According to r2SCAN+rVV10, Si₀.₆₈B₀.₃₂ glass (mass density 2.397 g cm⁻³) (remark: a learned potential made the glass) has an elastic modulus (E) of 134.271 GPa, a mean coordination of 4.463, a bond length (mean) of 2.144 Å, a formation energy of 0.317 eV per atom and a P of -0.179 GPa.